Calculated properties

Task: estimate the r2SCAN meta-GGA result for Mo₃P₂ (Pnma, No. 62).
Answer: energy above hull 43 meV/atom, cohesive energy 5.26 eV/atom, states at Fermi level 0.56 per eV per atom, unenhanced Sommerfeld coefficient 6.60 mJ/(mol K²) and density 8.12 g/cm³

Q: What does r²SCAN, harmonic give for Au (gold)?
A: The vibrational entropy at 298 K by r2SCAN is 50.6 J/(mol K), the most imaginary phonon (negative, or 0 if there is none) by r2SCAN is 0 cm⁻¹, the mean phonon frequency by r2SCAN is 82 cm⁻¹, the zero-point energy by r2SCAN is 15.2 meV per atom, the top of the phonon spectrum by r2SCAN is 142 cm⁻¹ and the lowest phonon among the waves that double the cell (negative if imaginary) by r2SCAN is 54 cm⁻¹.
In the lab, it shows a standard entropy of 11.4 cal/(mol K) (298 K, third-law calorimetry).

Q: What does self-consistent phonons (a learned potential corrected by r²SCAN+rVV10, on DFT's structure as the potential relaxed it when warm) give for AgZnInTe₃ (Cm, No. 8)?
A: The vibrational entropy at 300 K by SCPH in a potential corrected to r2SCAN is 272.4 J/(mol K), the vibrational free energy at 300 K by SCPH in a potential corrected to r2SCAN is -61.2 meV per atom, the volume at 300 K by SCPH in a potential corrected to r2SCAN is 31.82 Å³ per atom and the anharmonicity σ at 300 K by SCPH in a potential corrected to r2SCAN+rVV10 is 0.283.

Task: estimate the PBEsol+DMFT result for VNiGa (P-6m2).
Answer: electronic heat capacity coefficient γ 15.741 mJ/(mol K²)

Q: What does r²SCAN+U give for Ba₃Hf₂MoO₉ (C2/m, No. 12)?
A: The vibrational entropy (50 K) is 30 J/(mol K), the vibrational entropy (100 K) is 106 J/(mol K), the vibrational entropy (200 K) is 253 J/(mol K), the vibrational entropy (298 K) is 368 J/(mol K), the vibrational entropy (600 K) is 603 J/(mol K) and the vibrational entropy (1000 K) is 788 J/(mol K).

Q: What does r2SCAN meta-GGA give for MnFe₄Ir₁₅ (P4/mmm, No. 123)?
A: The energy above hull is 26 meV/atom, the cohesive energy is 6.55 eV/atom, the states at Fermi level is 0.78 per eV per atom, the unenhanced Sommerfeld coefficient is 37.0 mJ/(mol K²), the density is 19.01 g/cm³ and the formation energy with spin-orbit coupling is -0.125 eV/atom.

Q: What does PBEsol+DMFT give for Zr₃Co₂In₃ (P6̄2m, No. 189)?
A: The electronic heat capacity coefficient γ is 11.232 mJ/(mol K²).

Q: What does PBEsol+DMFT give for Cr₃MnSn₂ (P4mm, No. 99)?
A: The electronic heat capacity coefficient γ is 30.672 mJ/(mol K²).

Q: What does PBEsol+DMFT give for Zr₂TaVN₄ (P3m1, No. 156) (remark: doubtful: differences from other cells or methods may come from unequal k-meshes, smearings or other settings)?
A: The electronic heat capacity coefficient γ is 12.376 mJ/(mol K²).

Task: estimate the r2SCAN meta-GGA result for ScTiN2 (R-3m).
Answer: energy above hull 0.0 meV/atom, cohesive energy 6.64 eV/atom, states at Fermi level 0.32 per eV per atom, unenhanced Sommerfeld coefficient 3.08 mJ/(mol K²) and density 4.87 g/cm³

Task: estimate the r2SCAN meta-GGA result for Pd7In3 (C2/m).
Answer: energy above hull 2 meV/atom, cohesive energy 4.13 eV/atom, states at Fermi level 0.28 per eV per atom, unenhanced Sommerfeld coefficient 6.7 mJ/(mol K²) and density 11.11 g/cm³

Q: What does r2SCAN meta-GGA give for LaNiGa₂ (R3̄m, No. 166)?
A: The energy above hull is 61 meV/atom, the cohesive energy is 4.18 eV/atom, the states at Fermi level is 0.60 per eV per atom, the unenhanced Sommerfeld coefficient is 5.64 mJ/(mol K²) and the density is 6.99 g/cm³.